First-principles data

We ran r2SCAN+U on tetragonal Ca₂MnO₄ (I4₁/acd, No. 142) and found that its energy offset ΔE to the next same-spin valence band is 0.00 eV.
We ran r2SCAN with HSE06 band edges on a europium dopant on a zinc site in monoclinic Zn₂As₂O₇ (C2/c, No. 15) (site 8f at 0.16 0.32 0.17) and found that its emission linewidth at room temperature for hole capture by the 0 charge state is 0.48 eV.
When orthorhombic VAg (Pmma, No. 51) is calculated with PBEsol, the mean atomic volume is 14.8 Å^3/atom.
When a barium dopant on a calcium site in tetragonal CaIrFeGe₂ (I4̄m2, No. 119) (1 in 5) is calculated with HSE06, the energy of substitution is 0.86 eV.
When monoclinic NaLiMn(CO₃)(PO₄) (P2₁, No. 4) is calculated with r2SCAN+U, the hole effective mass along b is 3.2 m_e and the hole mass 2° off the bc-plane normal is 16 m_e.
We ran HSE06 with spin–orbit coupling on Si0.34375Ge0.65625/Ge on Si0.25Ge0.75(110) and found that its conduction band lineup (Ge measured from Si₀.₃₄₃₇₅Ge₀.₆₅₆₂₅) is 0.0140 eV, its valence band lineup (Si₀.₃₄₃₇₅Ge₀.₆₅₆₂₅ measured from Ge) is -0.323 eV, its calculated bandgap of Si₀.₃₄₃₇₅Ge₀.₆₅₆₂₅ is 0.955 eV and its calculated bandgap of Ge is 0.646 eV.
We ran HSE06 with spin–orbit coupling on n-type carriers in hexagonal Ga(IO₃)₃ (P6₃, No. 173) and found that its maximum PF/τ at room temperature is 9.2 ×10¹⁰ W/(m K² s), its maximum PF/τ at 600 K is 11 ×10¹⁰ W/(m K² s) and its maximum PF/τ at 900 K is 12 ×10¹⁰ W/(m K² s).
When the (210) surface of Cd4BeTe5 (I-4) (ending in Te over Cd4BeTe3) is calculated with r2SCAN+rVV10, the shift of the outer Te atoms toward the vacuum, relative to the slab midplane is 0.16 Å.